Computed values

Q: What does PET-MAD corrected by r2SCAN, by thermodynamic integration give for Zr5CuSn3 in P63/mcm?
A: The melting point is 2081 K, the heat of fusion by a potential corrected by DFT is 337.5 kJ/mol and the change of volume on melting by a potential corrected by DFT is 7.2 %.

Task: estimate the PET-MAD corrected by r2SCAN, by thermodynamic integration result for Nb5Si3 in I4/mcm.
Answer: melting point 2724 K, heat of fusion by a potential corrected by DFT 408.8 kJ/mol and change of volume on melting by a potential corrected by DFT 7.0 %
As measured, it has a melting point of 2480 °C (β, W5Si3 type, congruent).

Q: What does PET-MAD corrected by r2SCAN+rVV10, by thermodynamic integration give for Na2Mg3Cl8 in R-3m?
A: The melting point is 784 K, the heat of fusion by a potential corrected by DFT is 124 kJ/mol and the change of volume on melting by a potential corrected by DFT is 10.3 %.

Q: What does PET-MAD corrected by r2SCAN, by thermodynamic integration give for ZrAl4 in P4/nmm?
A: The melting point is 1592 K, the heat of fusion by a potential corrected by DFT is 110.0 kJ/mol and the change of volume on melting by a potential corrected by DFT is 7.1 %.

Task: estimate the PET-OMat corrected by r2SCAN, by thermodynamic integration result for Hf5NiSb3 in P63/mcm.
Answer: melting point 1705 K, heat of fusion by a potential corrected by DFT 215.1 kJ/mol and change of volume on melting by a potential corrected by DFT 8.5 %

Q: What does PET-MAD corrected by r2SCAN+rVV10, by thermodynamic integration give for Mg2ScCl7 in C2/m?
A: The melting point is 859 K, the heat of fusion by a potential corrected by DFT is 107 kJ/mol and the change of volume on melting by a potential corrected by DFT is 16.3 %.

Task: estimate the PET-MAD corrected by r2SCAN, by thermodynamic integration result for Zr4Al3 in P6/mmm.
Answer: melting point 1786 K, heat of fusion by a potential corrected by DFT 184.1 kJ/mol and change of volume on melting by a potential corrected by DFT 4.6 %